| Formula | Space group | Theory | CIE 1976 lightness | Colour parameter a* | CIELAB b* (+ yellow, − blue) | CIE 1976 a,b chroma |
|---|---|---|---|---|---|---|
| Ba1 Pd1 Sn2 Zn1 | I-4m2 | r²SCAN | 79 | -6 | 2 | 6 |
| ScTiAl | P63/mmc | r²SCAN | 79 | -1 | 6 | 7 |
| Be1 Sb2 Ti6 | P-62m | r²SCAN | 75 | 2 | -1 | 2 |
| Y2AgO2 | I4/mmm | r²SCAN | 56 | 10 | -7 | 12 |